DFT results

Compound	Space group	Case	Theory	Lattice thermal conductivity [W/(m K)]	Isotopically pure lattice thermal conductivity [W/(m K)]	Lattice thermal conductivity in 100 nm grains [W/(m K)]	Lattice thermal diffusivity [mm²/s]	Isochoric heat capacity [MJ/(m³ K)]	Heat capacity weighted anharmonic linewidth percent of frequency
ZnCoTi(PO<sub>4</sub>)<sub>3</sub>	R3c, No. 161	300 K	r2SCAN+U	1.9	1.9	1.6	0.81	2.29	4.1